First-principles data

crystal & theory & remark & result \\
\hline
K0.5Na0.5TaO3/SrTiO3 on Ba0.5Ca0.5TiO3(001) & a dielectric-dependent hybrid + spin-orbit coupling & - & VBM of K0.5Na0.5TaO3 relative to SrTiO3 -0.494 eV; calculated band gap Eg of K0.5Na0.5TaO3 4.01 eV; calculated band gap Eg of SrTiO3 3.45 eV \\
GaAs–GaSb0.1875P0.8125 heterointerface on GaAs(001) & HSE06 + spin-orbit coupling & - & VBM of GaAs relative to GaSb0.1875P0.8125 -0.009 eV; calculated band gap Eg of GaAs 1.304 eV; calculated band gap Eg of GaSb0.1875P0.8125 1.463 eV \\
In0.4375Al0.3125Ga0.25P–AlAs heterointerface on GaAs(001) & HSE06 + spin-orbit coupling & - & VBM of In0.4375Al0.3125Ga0.25P relative to AlAs -0.107 eV; calculated band gap Eg of In0.4375Al0.3125Ga0.25P 2.147 eV; calculated band gap Eg of AlAs 1.971 eV \\
YLuO3–SrTi0.25Sn0.75O3 heterointerface on SrTi0.25Sn0.75O3(001) & a dielectric-dependent hybrid + spin-orbit coupling & - & VBM of YLuO3 relative to SrTi0.25Sn0.75O3 0.687 eV; calculated band gap Eg of YLuO3 6.360 eV; calculated band gap Eg of SrTi0.25Sn0.75O3 5.160 eV \\
β-AlGaO3/β-AlIn0.25Ga0.75O3 on β-AlGaO3(−201) & a dielectric-dependent hybrid + spin-orbit coupling & this method failed a lab check: barrier for holes & VBM of β-AlGaO3 relative to β-AlIn0.25Ga0.75O3 -0.223 eV \\
Ga0.875Al0.125N–Ga0.4375Al0.5625N heterointerface on GaN(10−10) & HSE06 + spin-orbit coupling & this method failed a lab check: barrier for holes & VBM of Ga0.875Al0.125N relative to Ga0.4375Al0.5625N 0.267 eV \\
GaP0.0625As0.9375–Al0.5625In0.4375P heterointerface on GaAs(001) & HSE06 + spin-orbit coupling & - & VBM of GaP0.0625As0.9375 relative to Al0.5625In0.4375P 0.784 eV; calculated band gap Eg of GaP0.0625As0.9375 1.354 eV; calculated band gap Eg of Al0.5625In0.4375P 2.177 eV \\
K0.5Ag0.5TaO3/KTa0.5Nb0.5O3 on SrTiO3(001) & a dielectric-dependent hybrid + spin-orbit coupling & - & VBM of K0.5Ag0.5TaO3 relative to KTa0.5Nb0.5O3 0.356 eV; calculated band gap Eg of K0.5Ag0.5TaO3 3.496 eV; calculated band gap Eg of KTa0.5Nb0.5O3 3.378 eV \\